intermetallic CoCu2 (space group P-3m1, No. 164) was studied in revPBE, where its net magnetic moment equals 1.49 μB per formula unit.
Within DFT-PBE, ClCr2F2N (space group Pmmm, No. 47) (remark: another spin order may be lower) is found to have a net magnetic moment of 4.65 μB per formula unit.
intermetallic FeCo (space group Amm2, No. 38) was studied in DFT (r2SCAN) (remark: doubtful: it relaxed to a cell whose proportions differ from the given one's by over 8%), where its net magnetic moment equals 4.6 μB per formula unit.
intermetallic Mn2Ni3Cu (space group P4/mmm, No. 123) was studied in DFT (r2SCAN) (remark: another spin order may be lower), where its net magnetic moment equals 9.51 μB per formula unit.
Ca3Cl2Cu2O4 (space group I4/mmm, No. 139) was studied in DFT (r2SCAN), where its net magnetic moment equals 0.00 μB per formula unit.
Within DFT-PBEsol, Fe4Ni (space group C2/m) (remark: other calculations of this phase find no net moment) is found to have a net magnetic moment of 10.29 μB per formula unit.
BiLaO2Se (space group I4mm, No. 107) was studied in r²SCAN+D4, where its net magnetic moment equals 0.00 μB per formula unit.
the indium zirconium telluride InZr2Te4 (space group P-3m1, No. 164) was studied in r²SCAN+rVV10, where its net magnetic moment equals 0.00 μB per formula unit.
intermetallic Ce2Ru2In (space group Cmmm, No. 65) was studied in DFT (r2SCAN), where its net magnetic moment equals 0.00 μB per formula unit.
the nickel oxide Ni9O10 (space group P-1, No. 2) was studied in r²SCAN+U (remark: the magnetic order is undecided), where its net magnetic moment equals 0.00 μB per formula unit.
the zinc manganese fluoride ZnMnF6 (space group P312, No. 149) was studied in DFT-PBEsol (remark: another spin order may be lower), where its net magnetic moment equals 3.00 μB per formula unit.
Within DFT (r2SCAN), the tantalum rhodium antimonide TaRh6Sb (space group I4/mmm, No. 139) is found to have a net magnetic moment of 0.00 μB per formula unit.
Within r²SCAN+U, Be4Al5Mo3O16 (space group Pm) is found to have a net magnetic moment of 3.00 μB per formula unit.
Within AM05, the molybdenum selenide MoSe2 (space group Pa-3, No. 205) (remark: another spin order may be lower) is found to have a net magnetic moment of 1.77 μB per formula unit.
Within r²SCAN+rVV10, the thallium bismuth oxide TlBiO2 (space group I-4, No. 82) is found to have a net magnetic moment of 0.00 μB per formula unit.
intermetallic MgPtGa (space group F-43m, No. 216) was studied in DFT (r2SCAN), where its net magnetic moment equals 0.00 μB per formula unit.